DFT results

Q: What does DD-r2SCANH+SOC give for RbLiCl<sub>2</sub> (P4/nmm)?
A: The calculated bandgap is 8.4 eV.

Task: estimate the optB88-vdW result for Ba2ZnCd3Al2Si2 (C2).
Answer: calculated bandgap 0.0 eV

Task: estimate the HSE06 result for Ba(OCN)I (Pnma).
Answer: calculated bandgap 5.7 eV

Task: estimate the HSE06 result for alpha-MnTe (P63/mmc).
Answer: calculated bandgap 1.3 eV
Experimentally, MnTe (P63/mmc) has an optical gap of 1.3 eV (NiAs type, approximate value).